[PET-OMat-S (machine-learned potential)] Ni6TaGe (P4/mmm): shear modulus (VRH average) = 83.37 GPa, modulus of elasticity (Hill average) = 218.9 GPa, elastic modulus C11 = 283.2 GPa, elastic modulus C12 = 156.6 GPa, elastic modulus C13 = 151.7 GPa, elastic modulus C33 = 269.6 GPa
[PET-MAD-S 1.6 (machine-learned potential)] CdZnSrBa3 (Amm2): shear modulus (VRH average) = 9.55 GPa, modulus of elasticity (Hill average) = 23.67 GPa, frequency of the highest optical mode at Γ in the computed cell = 107.3 1/cm, ΔE_mix vs. Cmmm Ba4ZnCd and Cmmm Sr4ZnCd = 2.346 meV/atom, Poisson's ratio from the Hill-averaged bulk and shear moduli = 0.240, longitudinal sound velocity v_l (polycrystalline) = 2.543 km s⁻¹
[PET-OMAD-S (machine-learned potential)] PbV3C (Cmcm): shear modulus (VRH average) = 56.47 GPa, modulus of elasticity (Hill average) = 149.8 GPa, Poisson's ratio from the Hill-averaged bulk and shear moduli = 0.326, longitudinal sound velocity v_l (polycrystalline) = 4.977 km s⁻¹, polycrystalline transverse sound velocity = 2.527 km s⁻¹, θ_D from the mean sound velocity = 350.1 K
[PET-OMat-S (machine-learned potential)] HfZn7 (Fm-3m): shear modulus (VRH average) = 22.00 GPa, modulus of elasticity (Hill average) = 60.15 GPa, elastic modulus C11 = 86.78 GPa, elastic modulus C12 = 69.81 GPa, elastic modulus C44 = 40.74 GPa, Poisson's ratio from the Hill-averaged bulk and shear moduli = 0.367
[PET-MAD-S 1.6 (machine-learned potential)] Zn3NF3 (Pm-3m): shear modulus (VRH average) = 58.60 GPa, modulus of elasticity (Hill average) = 153.9 GPa, elastic modulus C11 = 217.2 GPa, elastic modulus C12 = 97.47 GPa, elastic modulus C44 = 57.77 GPa, Poisson's ratio from the Hill-averaged bulk and shear moduli = 0.313
[SevenNet-l3i5 (machine-learned potential)] InAg2Sm (I4/mmm): shear modulus (VRH average) = 14.31 GPa, modulus of elasticity (Hill average) = 40.30 GPa, Poisson's ratio from the Hill-averaged bulk and shear moduli = 0.407, longitudinal sound velocity v_l (polycrystalline) = 3.204 km s⁻¹, polycrystalline transverse sound velocity = 1.266 km s⁻¹, θ_D from the mean sound velocity = 151.6 K
[PET-OMat-S (machine-learned potential)] HgCdSn2Sb4 (I-4): shear modulus (VRH average) = 12.47 GPa, modulus of elasticity (Hill average) = 33.65 GPa, elastic modulus C11 = 46.34 GPa, elastic modulus C12 = 33.07 GPa, elastic modulus C13 = 32.70 GPa, elastic modulus C33 = 45.28 GPa
[SevenNet-l3i5+D3(BJ) (machine-learned potential)] Si3GeS4Se4 (Imm2) (remark: doubtful: it relaxed to a cell whose proportions differ from the given one's by over 8%): shear modulus (VRH average) = 8.17 GPa, modulus of elasticity (Hill average) = 21.13 GPa, frequency of the highest optical mode at Γ in the computed cell = 549.1 1/cm, ΔE_mix vs. Cmmm SiSSe and Cmmm GeSSe = 1.490 meV/atom, Poisson's ratio from the Hill-averaged bulk and shear moduli = 0.293
[MACE-MPA-0+D3(BJ) (machine-learned potential)] Sr2Cs2STe2 (C2/m): shear modulus (VRH average) = 7.64 GPa, modulus of elasticity (Hill average) = 20.04 GPa, Poisson's ratio from the Hill-averaged bulk and shear moduli = 0.312, longitudinal sound velocity v_l (polycrystalline) = 2.716 km s⁻¹, polycrystalline transverse sound velocity = 1.420 km s⁻¹, θ_D from the mean sound velocity = 132.3 K
[SevenNet-l3i5 (machine-learned potential)] SnNiRhLaSb (P4/nmm): shear modulus (VRH average) = 29.31 GPa, modulus of elasticity (Hill average) = 80.63 GPa, elastic modulus C11 = 147.4 GPa, elastic modulus C12 = 75.31 GPa, elastic modulus C13 = 96.42 GPa, elastic modulus C33 = 140.5 GPa
[SevenNet-0 (machine-learned potential)] Al4CdSb4Se (R3m): shear modulus (VRH average) = 16.03 GPa, modulus of elasticity (Hill average) = 43.24 GPa, elastic modulus C11 = 68.98 GPa, elastic modulus C12 = 35.82 GPa, elastic modulus C13 = 35.50 GPa, elastic modulus C33 = 76.93 GPa
[PET-MAD-S 1.6 (machine-learned potential)] Sc5Si4 (C2/m): shear modulus (VRH average) = 64.25 GPa, modulus of elasticity (Hill average) = 154.4 GPa, Poisson's ratio from the Hill-averaged bulk and shear moduli = 0.201, longitudinal sound velocity v_l (polycrystalline) = 7.209 km s⁻¹, polycrystalline transverse sound velocity = 4.408 km s⁻¹, θ_D from the mean sound velocity = 544.9 K
[PET-OMat-S+D3(BJ) (machine-learned potential)] SnHfSSe3 (P3m1): shear modulus (VRH average) = 24.94 GPa, modulus of elasticity (Hill average) = 61.69 GPa, elastic modulus C11 = 121.3 GPa, elastic modulus C12 = 31.92 GPa, elastic modulus C13 = 12.86 GPa, elastic modulus C33 = 43.47 GPa
[SevenNet-l3i5 (machine-learned potential)] Ga5Ni2La (Immm): shear modulus (VRH average) = 23.84 GPa, modulus of elasticity (Hill average) = 65.64 GPa, frequency of the highest optical mode at Γ in the computed cell = 288.6 1/cm, Poisson's ratio from the Hill-averaged bulk and shear moduli = 0.377, longitudinal sound velocity v_l (polycrystalline) = 4.052 km s⁻¹, polycrystalline transverse sound velocity = 1.803 km s⁻¹
[vdW-DF-cx] IrLiSe2 (P-3m1), under 4 GPa: shear modulus (VRH average) = 47.22 GPa, modulus of elasticity (Hill average) = 121.0 GPa, elastic modulus C11 = 179.3 GPa, elastic modulus C12 = 80.18 GPa, elastic modulus C13 = 60.95 GPa
[PET-MAD-S 1.6+D3(BJ) (machine-learned potential)] Cd2MgCaSe4 (P2/m): shear modulus (VRH average) = 33.59 GPa, modulus of elasticity (Hill average) = 86.01 GPa, Poisson's ratio from the Hill-averaged bulk and shear moduli = 0.280, longitudinal sound velocity v_l (polycrystalline) = 4.458 km s⁻¹, polycrystalline transverse sound velocity = 2.463 km s⁻¹, θ_D from the mean sound velocity = 288.6 K
[MACE-MPA-0+D3(BJ) (machine-learned potential)] In6As5Sb (P3m1): shear modulus (VRH average) = 18.50 GPa, modulus of elasticity (Hill average) = 49.80 GPa, elastic modulus C11 = 85.70 GPa, elastic modulus C12 = 40.82 GPa, elastic modulus C13 = 35.31 GPa, elastic modulus C33 = 91.72 GPa
[DFT (r2SCAN)] Ca3AsClBr2 (P4/mmm): shear modulus (VRH average) = 26.33 GPa, modulus of elasticity (Hill average) = 64.52 GPa, elastic modulus C11 = 94.06 GPa, elastic modulus C12 = 13.65 GPa, elastic modulus C13 = 11.92 GPa
[hybrid DFT (HSE06)] NiCoLaAs2 (I-4m2) (remark: doubtful): shear modulus (VRH average) = 42.17 GPa, modulus of elasticity (Hill average) = 110.4 GPa, elastic modulus C11 = 198.6 GPa, elastic modulus C12 = 41.91 GPa, elastic modulus C13 = 76.51 GPa, elastic modulus C33 = 105.1 GPa
[PET-OMat-S (machine-learned potential)] Zn2IrRuMg2 (Amm2), 1/1 SL: shear modulus (VRH average) = 47.04 GPa, modulus of elasticity (Hill average) = 124.6 GPa, frequency of the highest optical mode at Γ in the computed cell = 321.1 1/cm, Poisson's ratio from the Hill-averaged bulk and shear moduli = 0.325, longitudinal sound velocity v_l (polycrystalline) = 4.571 km s⁻¹, polycrystalline transverse sound velocity = 2.329 km s⁻¹
[PET-OMat-S (machine-learned potential)] GeHfO3 (P2_1/m): shear modulus (VRH average) = 44.32 GPa, modulus of elasticity (Hill average) = 111.9 GPa, Poisson's ratio from the Hill-averaged bulk and shear moduli = 0.262, longitudinal sound velocity v_l (polycrystalline) = 4.369 km s⁻¹, polycrystalline transverse sound velocity = 2.479 km s⁻¹, θ_D from the mean sound velocity = 342.3 K
[PET-OMAD-S (machine-learned potential)] Nb4V (R-3m): shear modulus (VRH average) = 17.64 GPa, modulus of elasticity (Hill average) = 50.91 GPa, elastic modulus C11 = 170.7 GPa, elastic modulus C12 = 133.1 GPa, elastic modulus C13 = 140.7 GPa, elastic modulus C33 = 162.2 GPa
[SevenNet-0 (machine-learned potential)] Zr3TeSe2 (R32): shear modulus (VRH average) = 40.17 GPa, modulus of elasticity (Hill average) = 107.0 GPa, frequency of the highest optical mode at Γ in the computed cell = 207.0 1/cm, ΔE_mix vs. P-6m2 ZrTe and P-6m2 ZrSe = 29.62 meV/atom, Poisson's ratio from the Hill-averaged bulk and shear moduli = 0.332, longitudinal sound velocity v_l (polycrystalline) = 4.751 km s⁻¹
[PET-OMat-S (machine-learned potential)] AlHg2CsTe4 (I222): shear modulus (VRH average) = 5.06 GPa, modulus of elasticity (Hill average) = 12.81 GPa, Poisson's ratio from the Hill-averaged bulk and shear moduli = 0.265, longitudinal sound velocity v_l (polycrystalline) = 1.734 km s⁻¹, polycrystalline transverse sound velocity = 0.980 km s⁻¹, θ_D from the mean sound velocity = 93.23 K
[PET-MAD-S 1.6 (machine-learned potential)] BiIn2Au2 (P-3m1): shear modulus (VRH average) = 10.89 GPa, modulus of elasticity (Hill average) = 31.01 GPa, elastic modulus C11 = 82.13 GPa, elastic modulus C12 = 60.65 GPa, elastic modulus C13 = 61.76 GPa, elastic modulus C33 = 80.86 GPa
[MACE-MPA-0 (machine-learned potential)] GaCuV2 (Ama2): shear modulus (VRH average) = 36.36 GPa, modulus of elasticity (Hill average) = 99.03 GPa, Poisson's ratio from the Hill-averaged bulk and shear moduli = 0.362, longitudinal sound velocity v_l (polycrystalline) = 4.798 km s⁻¹, polycrystalline transverse sound velocity = 2.232 km s⁻¹, θ_D from the mean sound velocity = 315.2 K
[PET-OMAD-S (machine-learned potential)] cotunnite-type PbBr2 (Pnma): shear modulus (VRH average) = 5.87 GPa, modulus of elasticity (Hill average) = 16.04 GPa, Poisson's ratio from the Hill-averaged bulk and shear moduli = 0.366, longitudinal sound velocity v_l (polycrystalline) = 2.022 km s⁻¹, polycrystalline transverse sound velocity = 0.931 km s⁻¹, θ_D from the mean sound velocity = 100.5 K
[PET-MAD-S 1.6 (machine-learned potential)] NbRb2Br2I4 (C2/m): shear modulus (VRH average) = 6.59 GPa, modulus of elasticity (Hill average) = 16.76 GPa, Poisson's ratio from the Hill-averaged bulk and shear moduli = 0.273, longitudinal sound velocity v_l (polycrystalline) = 2.179 km s⁻¹, polycrystalline transverse sound velocity = 1.218 km s⁻¹, θ_D from the mean sound velocity = 119.3 K
[DFT (PBEsol)] BaHBr2 (P2/m): shear modulus (VRH average) = 10.50 GPa, modulus of elasticity (Hill average) = 28.03 GPa, Poisson's ratio from the Hill-averaged bulk and shear moduli = 0.335, longitudinal sound velocity v_l (polycrystalline) = 3.074 km s⁻¹, polycrystalline transverse sound velocity = 1.532 km s⁻¹, θ_D from the mean sound velocity = 169.2 K
[PET-MAD-S 1.6 (machine-learned potential)] AlIn3AsSb3 (Amm2): shear modulus (VRH average) = 21.39 GPa, modulus of elasticity (Hill average) = 55.73 GPa, Poisson's ratio from the Hill-averaged bulk and shear moduli = 0.303, Vickers hardness H_V from an empirical formula = 3.230 GPa, longitudinal sound velocity v_l (polycrystalline) = 3.783 km s⁻¹, polycrystalline transverse sound velocity = 2.012 km s⁻¹
[PBEsol+D3] RbLiTeF6 (P312): shear modulus (VRH average) = 8.16 GPa, modulus of elasticity (Hill average) = 22.56 GPa, elastic modulus C11 = 45.41 GPa, elastic modulus C12 = 32.47 GPa, elastic modulus C13 = 24.83 GPa
[DFT (r2SCAN)] Os3RuSe8 (R-3): shear modulus (VRH average) = 114.1 GPa, modulus of elasticity (Hill average) = 278.8 GPa, frequency of the highest optical mode at Γ in the computed cell = 271.0 1/cm, ΔE_mix vs. Pa-3 RuSe2 and Pa-3 OsSe2 = -0.909 meV/atom, Poisson's ratio from the Hill-averaged bulk and shear moduli = 0.222, longitudinal sound velocity v_l (polycrystalline) = 5.612 km s⁻¹